r2SCAN predicts that CrNi9Al2 (P4/mmm) has a unit-cell volume (12 atoms) of 131.0 Å³.
PBE gives Ti2GeO6 (C2) a volume of the conventional unit cell of 328.6 Å³ and a number of atoms in the cell of 18.
PBEsol predicts that SrCu2Al2Si (Cmmm) has a cell volume V (12 atoms) of 203.4 Å³.
rev-vdW-DF2 predicts that CuTa2S6 (C2/m) has a unit cell volume of 347.2 Å³ and a number of formula units Z of 2.
r2SCAN gives Pb3Ge4S3Se4 (R3m) a volume of the conventional unit cell (hexagonal axes) of 1042 Å³ and a number of atoms in the cell of 42.
PBEsol predicts that tristrontium tungstate (C2/m) has a unit cell volume (20 atoms) of 292.7 Å³ and a volume per atom of 14.63 Å³.
PET-OMat-S (machine-learned potential) predicts that WCo3 (P-6m2) has a cell volume of 49.40 Å³ and a number of formula units Z of 1.
MS-PBEl gives Ba2CdWO6 (I4/m) a cell volume of 300.4 Å³, a number of formula units Z of 2 and a volume per atom of 15.02 Å³.
LDA predicts that rock-salt GaN (Fm-3m) has a cell volume of 73.00 Å³ and a number of formula units Z of 4.
HSE06 gives Cs2TaOBr5 (I4mm) a cell volume of 654.3 Å³ and a number of atoms in the cell of 18.
r2SCAN predicts that SbAlO3 (R3m) has a unit-cell volume (hexagonal axes) of 170.1 Å³, a number of formula units Z of 3 and a volume per atom of 11.34 Å³.
SevenNet-l3i5 (machine-learned potential) gives Au5Cd (P-62m) a unit cell volume (Z = 1) of 111.2 Å³.